Formula & Symmetry & Method & Result \\
\hline
tetragonal InPt$_5$Si & P4/mmm & r2SCAN & zz component of the In electric-field-gradient tensor in its principal axis system 1.33 ×10²¹ V/m²; electric field gradient asymmetry η at the indium nucleus 0.00; In quadrupolar coupling magnitude 24.8 MHz; position of the highest-frequency peak in the indium NQR spectrum 4.14 MHz; zz component of the Si electric-field-gradient tensor in its principal axis system 0.49 ×10²¹ V/m²; electric field gradient asymmetry η at the silicon nucleus 0.00 \\
hexagonal Ga$_3$Cu$_2$Y & P6/mmm & r2SCAN & zz component of the Ga electric-field-gradient tensor in its principal axis system -3.93 ×10²¹ V/m²; electric field gradient asymmetry η at the gallium nucleus 0.51; Ga quadrupolar coupling magnitude 16.2 MHz; position of the highest-frequency peak in the gallium NQR spectrum 8.46 MHz \\